Task: estimate the r²SCAN shifted to the HSE06 gap + SOC result for phosgenite-type Pb₂(CO₃)Br₂.
Answer: direct absorption edge (α = 1 μm⁻¹) 3.42 eV, computed optical absorption onset relative to Eg 0.22 eV, direct absorption edge (α = 10 μm⁻¹) 3.78 eV, direct-transition absorption coefficient α(589 nm) 0.00 per μm and limiting efficiency of a 0.5-micrometre-thick solar cell based on the direct absorption spectrum 1.6 %

Q: What does r²SCAN + SOC give for n-type conduction in CrB-type SrGe (remark: The undoped crystal's own electrons and holes change the coefficient by 10 μV/K or more up to 10²¹ per cm³ at 300 K, up to 10²¹ at 600 K and up to 10²¹ at 900 K, and the second set's often at heavier doping and lower temperature too. Those values hang on the overlap, and on giving electrons and holes the same relaxation time. r2SCAN can close a real gap)?
A: The maximum PF/τ at 300 K is 0.41 ×10¹⁰ W/(m K² s), the maximum PF/τ at 600 K is 2.5 ×10¹⁰ W/(m K² s) and the maximum PF/τ at 900 K is 7.1 ×10¹⁰ W/(m K² s).

Task: estimate the r²SCAN+rVV10 result for Sr4AuBi2 (R-3m).
Answer: modulus of elasticity in shear 17.2 GPa, elastic modulus 43.9 GPa, Poisson's coefficient ν 0.28, ρ 6.43 g cm⁻³, bulk modulus −V(∂P/∂V) 32.6 GPa and A^U 0.14

Task: estimate the r²SCAN + SOC result for hole transport in LiYCu₂P₂ (P3̄m1, No. 164) (remark: The undoped crystal's own electrons and holes change the coefficient by 10 μV/K or more up to 10²⁰ per cm³ at 300 K, up to 10²¹ at 600 K and up to 10²¹ at 900 K, and the second set's often at heavier doping and lower temperature too. Those values, of which some even have their sign reversed, hang on the overlap, and on giving electrons and holes the same relaxation time. r2SCAN can close a real gap. HSE06 gives these bands no gap).
Answer: maximum PF/τ at 300 K 3.7 ×10¹⁰ W/(m K² s), maximum PF/τ at 600 K 11 ×10¹⁰ W/(m K² s) and maximum PF/τ at 900 K 18 ×10¹⁰ W/(m K² s)

Task: estimate the PBEsol result for CaCo3V4O12 (Im-3) (remark: doubtful).
Answer: heat of formation -2.0 eV/atom

Q: What does MS1 give for In3GaAl2Sb6 (Cm) (Cm order with 67% unlike pairs) (remark: doubtful: it includes the strain energy of another functional's geometry)?
A: The energy relative to the Pm ordering is 0.167 meV atom⁻¹.

Task: estimate the r2SCAN result for Ag₂ZrF₇ (C2/c, No. 15).
Answer: energy above hull (E_hull) 16 meV atom⁻¹, cohesive energy 4.42 eV/atom and ρ 6.08 g cm⁻³

Task: estimate the RPA+ on HSE06's orbitals result for migration of the Mg interstitial in orthorhombic Si₂N₂O (q=+2) (remark: this method missed its lab check).
Answer: Em along [0 0 1] 0.71 eV

Q: What does r2SCAN give for Ca₂Zn₃Si (Fmmm, No. 69)?
A: The density of electronic states at εF is 0.51 per eV per atom.

Q: What does r2SCAN give for TiCo4Al3 (I4/mmm)?
A: The principal EFG component Vzz at the Ti site is 0.21 ×10²¹ V/m², the ηQ(Ti) is 0.00, the magnitude of CQ(Ti) is 1.23 MHz, the maximum titanium nuclear quadrupole resonance (NQR) frequency is 0.264 MHz, the principal EFG component Vzz at the Co site is 1.95 ×10²¹ V/m² and the ηQ(Co) is 0.01.

Task: estimate the r²SCAN+rVV10 result for Ba₄Pt₂Bi₅ (P2/m, No. 10).
Answer: Pt–Pt nearest-neighbor distance 2.63 Å, closest Pt–Bi contact distance 2.73 Å, Bi–Bi nearest-neighbor distance 3.15 Å, closest Ba–Pt contact distance 3.44 Å and closest Ba–Bi contact distance 3.55 Å

Task: estimate the PBE+U result for perovskite NaMnF₃.
Answer: K0 58 GPa

Q: What does rev-vdW-DF2 give for CaHgI₂ (R3̄m, No. 166) (under biaxial strain of +1.5% in the (112̄0) plane)?
A: The total energy per atom referenced to zero strain is 1.124 meV atom⁻¹ and the mean in-plane stress σ∥ (positive = tensile) is 0.282 GPa.

Task: estimate the HSE06 result for BaHOBr (P6₃mc, No. 186).
Answer: a 4.476 Å, c 11.00 Å, ρ 4.076 g cm⁻³, average nearest-neighbor distance 1.929 Å and mean nearest-neighbour (NN) distance of bromine for a coordination number of 13 3.493 Å

Q: What does r2SCAN give for LaAg2O4 (C2/c) (at 600 K)?
A: The κL along a in a single 100 nm grain is 3.8 W/mK, the intragrain lattice thermal conductivity along b for a grain size of 100 nm is 4.0 W/mK and the phonon thermal conductivity in the c direction inside one 100 nm grain is 3.7 W/mK.

Q: What does HSE06 + SOC give for Mg₂Ge₂As₃P (C2, No. 5)?
A: The largest principal value of the undoped σ/τ tensor at 900 K is 8.9e-05 ×10¹⁸ per Ω m s, the electrical conductivity divided by relaxation time (undoped, second-best conducting axis, 900 K) is 8.1e-05 ×10¹⁸ per Ω m s and the undoped conductivity-to-relaxation-time ratio in the third most conductive principal direction at 900 K is 7.9e-05 ×10¹⁸ per Ω m s.